* SeZr₂ [No. 194], (112̄0) biaxial strain, ε = +1.5%: r²SCAN N(E) within ~0.2 eV of EF 0.512 states/eV per atom, E(ε) − E(0) 6.490 meV per atom, mean biaxial stress (tension positive) 3.043 GPa
* Nb₂RuTi₂ [No. 139]: rev-vdW-DF2 N(E) within ~0.2 eV of EF 1.050 states/eV per atom
* Ni4In5 [I4/mmm]: GGA-PBEsol N(E) within ~0.2 eV of EF 0.575 states/eV per atom
* Sc₂SeTe [No. 160]: DFT-LDA N(E) within ~0.2 eV of EF 0.666 states/eV per atom, mean Fermi speed 2.953 10⁵ m/s
* PdPt₂Sb₂ [No. 166], +2% [11̄00] uniaxial strain, lateral dimensions fixed: r2SCAN+SOC N(E) within ~0.2 eV of EF 0.372 states/eV per atom
* MoS₂ [No. 136]: r²SCAN N(E) within ~0.2 eV of EF 0.604 states/eV per atom
* C₄Nb₂TaTi [No. 10], shear strain of +3.6% between the [100] and [010] directions: TM N(E) within ~0.2 eV of EF 0.339 states/eV per atom
* AsNpS [No. 129], (001) biaxial strain, ε = +0.5%: r²SCAN N(E) within ~0.2 eV of EF 0.521 states/eV per atom, spin polarization P close to the Fermi level 70.89 %, highest spin moment of any atom 3.563 μ_B, E(ε) − E(0) 0.765 meV per atom, mean biaxial stress (tension positive) 1.062 GPa
* BaAuZn3 [I4mm]: HSE (remark: doubtful: it relaxed to a cell whose proportions differ from the given one's by over 8%) N(E) within ~0.2 eV of EF 0.476 states/eV per atom
* InNi₂Ta [No. 123], at the lattice parameters of AlTaNi₂: HSE N(E) within ~0.2 eV of EF 0.570 states/eV per atom, mean Fermi speed 5.759 10⁵ m/s, elastic stiffness constant C11 247.4 GPa, elastic stiffness constant C12 316.6 GPa, elastic stiffness constant C13 292.6 GPa, elastic stiffness constant C33 340.3 GPa
* AuSbO2 [P63/mmc]: r²SCAN N(E) within ~0.2 eV of EF 0.067 states/eV per atom
* Ba2GaO4 [I4/mmm]: GGA-PBEsol N(E) within ~0.2 eV of EF 1.226 states/eV per atom, G_VRH 39.77 GPa, Young's modulus E in the Hill approximation 105.1 GPa, elastic stiffness constant C11 156.1 GPa, elastic stiffness constant C12 59.46 GPa, elastic stiffness constant C13 73.13 GPa
* Al₄Ir₃Pt [No. 123]: r2SCAN+SOC N(E) within ~0.2 eV of EF 0.176 states/eV per atom
* GeNiSe₂ [No. 129]: rev-vdW-DF2 N(E) within ~0.2 eV of EF 0.402 states/eV per atom
* Ag₂Ga₄La₃ [No. 12], (010) surface plane, slab thickness = 9.2 Å: r²SCAN N(E) within ~0.2 eV of EF 0.697 states/eV per atom
* IrSi₂ [No. 225]: vdW-DF2 N(E) within ~0.2 eV of EF 0.392 states/eV per atom, mean Fermi speed 7.431 10⁵ m/s, G_VRH 18.69 GPa, Young's modulus E in the Hill approximation 53.61 GPa, elastic stiffness constant C11 155.5 GPa, elastic stiffness constant C12 125.0 GPa
* MgTi2Cr [P4/mmm]: HSE N(E) within ~0.2 eV of EF 0.342 states/eV per atom, mean Fermi speed 2.079 10⁵ m/s
* GeMo [No. 198]: HSE N(E) within ~0.2 eV of EF 0.511 states/eV per atom
* HfWSSe3 [P3m1]: GGA-PBEsol N(E) within ~0.2 eV of EF 0.218 states/eV per atom
* HfN [No. 194], uniaxial strain ε = -0.75% along [0001]: HISS N(E) within ~0.2 eV of EF 0.184 states/eV per atom, E(ε) − E(0) 1.211 meV per atom, tension-positive uniaxial stress -4.577 GPa
* WAg [Pm-3m], at 9 GPa: PBEsol+SOC N(E) within ~0.2 eV of EF 1.171 states/eV per atom, mean Fermi speed 3.614 10⁵ m/s
* AlCoRuZr [No. 216]: DFT-LDA N(E) within ~0.2 eV of EF 0.175 states/eV per atom, mean Fermi speed 3.612 10⁵ m/s
* MoNbSe₄ [No. 12], 2D sheet, thickness of 2 layers: r²SCAN N(E) within ~0.2 eV of EF 0.536 states/eV per atom
* Pt₂SrZr [No. 123], (110) surface plane, slab thickness = 4.8 Å: r2SCAN+SOC N(E) within ~0.2 eV of EF 0.636 states/eV per atom
* Nb2RuCu [Fm-3m]: HSE N(E) within ~0.2 eV of EF 0.963 states/eV per atom, mean Fermi speed 3.312 10⁵ m/s
* Ag₂AlPd₂ [No. 139], shear strain of +4.5% between the [100] and [001] directions: WC N(E) within ~0.2 eV of EF 0.293 states/eV per atom, E(ε) − E(0) 7.833 meV per atom, τ 3.729 GPa
* GaV [No. 63], (001) biaxial strain, ε = +1.5%: r²SCAN N(E) within ~0.2 eV of EF 0.510 states/eV per atom, mean Fermi speed 2.956 10⁵ m/s, E(ε) − E(0) 4.061 meV per atom, mean biaxial stress (tension positive) 2.976 GPa
* BiF₆Mg [No. 12]: DFT-LDA N(E) within ~0.2 eV of EF 0.524 states/eV per atom
* Se₄SnTa [No. 164]: DFT-LDA N(E) within ~0.2 eV of EF 0.378 states/eV per atom
* Fe₂Ge₂La [No. 139], uniaxial strain ε = +1.6% along [100]: r²SCAN N(E) within ~0.2 eV of EF 0.658 states/eV per atom, E(ε) − E(0) 2.302 meV per atom, tension-positive uniaxial stress 2.779 GPa
* HfNV₂ [No. 129]: GGA-PBEsol N(E) within ~0.2 eV of EF 0.797 states/eV per atom, G_VRH 72.94 GPa, Young's modulus E in the Hill approximation 197.7 GPa, elastic stiffness constant C11 374.2 GPa, elastic stiffness constant C12 194.9 GPa, elastic stiffness constant C13 134.1 GPa
* Ge₄IrPd₂ [No. 2]: r2SCAN+rVV10 N(E) within ~0.2 eV of EF 0.301 states/eV per atom